First-principles data

| Compound | Symmetry | Functional | Result |
|---|---|---|---|
| Ti3MoC4 | No. 139 | r2SCAN meta-GGA | avg. Bader charge (Ti) 1.78 e; avg. Bader charge (Mo) 1.58 e; avg. Bader charge (C) -1.73 e |
| HfTi4Te8 | C2 | r2SCAN+rVV10 | nearest-neighbour bond length d(Ti–Te) 2.69 Å; nearest-neighbour bond length d(Hf–Te) 2.81 Å |